crystal & space group & case & functional & calculated band gap [eV] \\
\hline
C6H8N10O10 & P-1 & at 6 GPa & mBJ & 2.68 \\
triclinic Ba$_{2}$O$_{18}$Ru$_{7}$ & P$\bar{1}$, no. 2 & - & r²SCAN & 0.20 \\
monoclinic BaCaSe$_{4}$Sr$_{2}$ & P2/m, no. 10 & -3% uniaxial strain along [100], other dimensions held & HSE & 2.82 \\
monoclinic C$_{10}$H$_{12}$ClN$_{3}$O$_{3}$S & Cc, no. 9 & - & HSE & 4.88 \\
monoclinic Al$_{3}$InO$_{6}$ & Cm, no. 8 & - & mBJ & 5.15 \\
hexagonal NPV$_{2}$ & P6$_{3}$/mmc, no. 194 & - & r²SCAN & 0.00 \\
tetragonal CaO$_{8}$P$_{2}$Zr & I$\bar{4}$m2, no. 119 & - & HSE & 5.73 \\
monoclinic BiNa$_{5}$O$_{5}$ & C2/m, no. 12 & - & HSE & 2.46 \\